First-principles data

We ran DFT-HSE06 on tetragonal AgInSnSe4 in I-4 and found that its calculated direct gap Eg^dir is 1.56 eV.
When ScHf4Fe5 in P4/mmm is calculated with DFT-r2SCAN, the interband ε2 averaged over 800–2500 nm is 14.
When PbBi2Te4 in C2/m is calculated with GFN1-xTB (tight binding), the cell volume per atom is 30 Å³/atom.
We ran DFT-r2SCAN on tetragonal Zr5ZnAl4 in P4/mmm and found that its optical absorption per unit volume of a small spherical particle in water between 400 and 700 nm is 15 μm²/μm³ and its optical absorption per unit volume of a small spherical particle in water between 700 and 1350 nm is 6.7 μm²/μm³.
We ran r2SCAN+rVV10 with HSE06 band edges on a Fe-on-Mg substitution in anti-La2O3-type Mg3Sb2 (site 2d at 1/3 2/3 0.37, in the growth that favours it most) (remark: further charges may be stable) and found that its energy of formation for net charge +1 with the electron chemical potential at the VBM is 1.04 eV, its energy of formation for net charge 0 with the electron chemical potential at the VBM is 1.12 eV and its energy of formation for net charge -1 with the electron chemical potential at the VBM is 1.64 eV.
When trigonal LaTiNbO6 in P-31c is calculated with DFT-r2SCAN, the formation enthalpy is -3.4 eV per atom.
We ran DFT-HSE06 on Tl3Tb2YTe6 in C2/m (remark: 4f levels left out) and found that its calculated band gap is 1.0 eV.
We ran DFT-r2SCAN on tetragonal Sc2MgIr2Sb2 in P-4m2 and found that its calculated band gap is 0.6 eV.
We ran PET-OMat-S (machine-learned potential) on RuAu7 in Fm-3m and found that its vL (polycrystal) is 3.162 km/s, its speed of sound (shear waves, polycrystal) is 1.084 km/s and its θD from the mean sound velocity is 141.6 K.
We ran r2SCAN + spin-orbit coupling on orthorhombic SrAg2SnS4 in I222 (remark: The undoped crystal's own electrons and holes change the coefficient by 10 μV/K or more up to 10¹⁸ per cm³ at 600 K and up to 10¹⁹ at 900 K, and the second set's often at heavier doping and lower temperature too. Those values hang on the gap, and on giving electrons and holes the same relaxation time. r2SCAN usually makes a gap too narrow. HSE06 gives these bands a gap of 1.11 eV) and found that its intrinsic thermopower at room temperature is -176 μV K⁻¹, its intrinsic thermopower at 600 K is -89 μV K⁻¹ and its intrinsic thermopower at 900 K is -50 μV K⁻¹.
We ran DFT-r2SCAN on tetragonal MoPt2Cu in P4/mmm and found that its interband contribution to ε2 at 0.5 eV is 63, its interband contribution to ε2 at 0.75 eV is 48, its interband contribution to ε2 at 1 eV is 46, its interband contribution to ε2 at 1.25 eV is 44, its interband contribution to ε2 at 1.5 eV is 43 and its interband contribution to ε2 at 2 eV is 28.
When rhombohedral nickel trifluoride in R-3 is calculated with r2SCAN+U shifted to the HSE06 gap, the index of refraction at 589 nm for light polarized perpendicular to the c-axis is 2.37 and the refractive index nc at 589 nm is 2.47.
We ran DFT-r2SCAN on hexagonal Ti2CSe in P6_3/mmc and found that its shear modulus G is 125 GPa, its Young modulus is 302 GPa, its Poisson's ratio σ is 0.21, its mass per unit volume is 5.78 g/cc, its bulk modulus of elasticity is 172 GPa and its universal anisotropy index A^U is 0.05.
When hexagonal Hf4ZnInN2 in P-6m2 is calculated with DFT-r2SCAN, the density of states at the Fermi energy including spin-orbit interaction is 0.32 per eV per atom.
When monoclinic Ca2Pd6P in C2/m is calculated with DFT-r2SCAN, the bulk resistivity times mean free path along the axis where the product is largest is 27.1 ×10⁻¹⁶ Ω m².
We ran r2SCAN+rVV10 with HSE06 band edges on a VB(010) contact to ScPdSb(110) (remark: this method failed a lab check: a barrier's change between two metals on one substrate) and found that its electron barrier height is 0.48 eV and its hole barrier height is -0.08 eV.
We ran DFT-HSE06 on monoclinic Cu2B2SeS3 in C2 and found that its formation enthalpy is -0.4 eV per atom.
We ran r2SCAN+rVV10 on a film of Ag(110) on cubic ZrO2(110) (remark: this method failed a lab check: work of separation) and found that its ideal work of separation is 0.91 J/m^2.
When BaBi2Ga2O7 in C2 is calculated with DFT-r2SCAN (remark: signs depend on the cell's orientation), the r22^ion is 2.26 pm/V, the r41^ion is 1.21 pm/V, the r43^ion is 1.01 pm/V, the r52^ion is 1.04 pm/V, the r32^ion is 0.57 pm/V and the r12^ion is 0.25 pm/V.
We ran DFT-r2SCAN on orthorhombic In3Al2P3As2 in Imm2 (on the lattice of In3Ga2P3As2) and found that its lowest optical phonon frequency at Γ (imaginary shown as negative) is 53.62 cm-1.
We ran r2SCAN+rVV10 on RbGaHfBr6 in P-31c and found that its Br 4p orbital occupancy per atom is 5.4 and its VBM-referenced center of mass of the occupied Br 4p partial DOS is -2.23 eV.
We ran r2SCAN+rVV10 on tetragonal ordered In0.5Al0.5Se in I4/mcm and found that its In phonon band center is 77 cm-1, its Al phonon band center is 316 cm-1 and its Se phonon band center is 140 cm-1.
We ran r2SCAN+rVV10 on monoclinic CrTeSe4 in C2/m (at 600 K) and found that its median vg (heat carriers, highest-κ direction) is 1.9 km/s and its median lifetime of phonons carrying heat along the best-conducting direction is 8.0 ps.
When cubic CsNa4Hg3F12 in Im-3 is calculated with DFT-r2SCAN, the saturation magnetisation μ_0M_s is 0.039 T and the spin polarization ratio at the Fermi level is -100 %.
We ran DFT-r2SCAN on orthorhombic La2Ag3Zn in Pmm2 and found that its minimum Ag–Zn interatomic distance is 2.68 Å, its minimum Ag–Ag interatomic distance is 2.79 Å, its minimum La–Ag interatomic distance is 3.23 Å and its minimum La–Zn interatomic distance is 3.26 Å.
We ran DFT-r2SCAN on rhombohedral Ag3Ga2Al6 in R-3m (remark: metallic, and in good metals electrons carry most of the heat) and found that its bulk/shear modulus ratio is 5.48, its longitudinal sound velocity is 4.44 km/s, its transverse elastic wave velocity vt is 1.70 km/s, its vm is 1.93 km/s, its characteristic Debye temperature Θ is 226 K and its κL,min is 0.68 W/m·K.
We ran DFT-r2SCAN on tetragonal Ag6GaSb in P4/mmm and found that its bulk resistivity times mean free path along the axis where the product is largest is 18.0 ×10⁻¹⁶ Ω m².
When trigonal TiMo3Si2C6 in P3m1 (+1.5% uniaxial strain along [0001], other dimensions held) is calculated with MACE-MPA-0 (machine-learned potential), the lowest optical phonon frequency at Γ (imaginary shown as negative) is -116.8 cm-1.
We ran DFT-HSE06 on tetragonal PbHg2CdF8 in I-4m2 and found that its calculated direct gap Eg^dir is 4.23 eV, its calculated Eg^SOC is 3.38 eV and its calculated Eg^dir (with SOC) is 4.20 eV.
We ran DFT-r2SCAN on rhombohedral Cd4HgSSe4 in R3m (+0.8% biaxial strain in the (0001) plane) (remark: without LO-TO splitting) and found that its ω_max(Γ) is 270 cm-1.
When triclinic C19H11Cl2N3O2S in P-1 is calculated with r2SCAN+rVV10, the formation enthalpy is -0.1 eV per atom.
When triclinic Rb2NbS3 in P-1 is calculated with r2SCAN+rVV10, the Rb 4p orbital occupancy per atom is 6.0, the VBM-referenced center of mass of the occupied Rb 4p partial DOS is -11.27 eV, the Nb 4d orbital occupancy per atom is 4.0, the S 3p orbital occupancy per atom is 4.8 and the VBM-referenced center of mass of the occupied S 3p partial DOS is -2.90 eV.